When Mo2VC (molybdenum vanadium carbide) in P6_3/mmc is calculated with r²SCAN, the unit cell volume is 105.3 Å³, the number of formula units Z is 2 and the volume per atom is 13.17 Å³. When zinc-blende cadmium(II) sulfide is calculated with Stillinger-Weber (force field), the unit cell volume is 198.7 Å³, the number of atoms in the cell is 8 and the volume per atom is 24.83 Å³. When Sc4Ge2O in I4/mmm is calculated with MACE-MPA-0 (machine-learned potential), the volume of the unit cell is 253.8 Å³, the number of formula units Z is 2 and the volume per atom is 18.13 Å³. When Al5N3As2 in R3m is calculated with PET-OMat-S (machine-learned potential), the unit cell volume (hexagonal axes, Z = 3) is 430.8 Å³ and the volume per atom is 14.36 Å³. When KLaHf2O6 (potassium lanthanum hafnium oxide) in C2/m is calculated with PBEsol, the unit cell volume (Z = 2) is 370.5 Å³. When Sb2S7 in P-1 is calculated with r2SCAN+D3(BJ), the unit cell volume (18 atoms) is 473.7 Å³. We ran r²SCAN on PdIrVO6 in P-31c and found that its volume of the conventional unit cell (18 atoms) is 184.0 Å³. When CsCl-type thallous iodide in Pm-3m is calculated with rev-vdW-DF2, the cell volume V (Z = 1) is 74.13 Å³ and the volume per atom is 37.07 Å³. We ran r2SCAN+rVV10 on Ba2MoO5 (barium molybdenum oxide) in Pnma and found that its cell volume V is 480.3 Å³ and its number of formula units Z is 4. When Cd2Mg3S3Se2 in Imm2 is calculated with PET-OMAD-S (machine-learned potential), the cell volume V is 494.5 Å³ and the number of formula units Z is 2. When intermetallic Ta5W4Cu in P4/mmm is calculated with r²SCAN, the volume of the unit cell is 164.7 Å³ and the number of atoms in the cell is 10. We ran PBEsol on ordered In0.2Ga0.8Sb in Cm and found that its cell volume is 594.5 Å³, its number of atoms in the cell is 20 and its volume per atom is 29.72 Å³. We ran PBEsol on LiHgAs3O6 in R3 and found that its volume of the conventional unit cell (hexagonal axes, 33 atoms) is 625.2 Å³ and its volume per atom is 18.95 Å³. When beryllium telluride in F-43m is calculated with LDA, the unit cell volume is 171.5 Å³, the number of atoms in the cell is 8 and the volume per atom is 21.43 Å³. When zircon-type scandium arsenate in I4_1/amd is calculated with r²SCAN, the volume of the unit cell is 276.7 Å³, the number of atoms in the cell is 24 and the volume per atom is 11.53 Å³. When Hg2SSe in P3m1 is calculated with r²SCAN, the unit cell volume is 222.2 Å³ and the number of formula units Z is 2.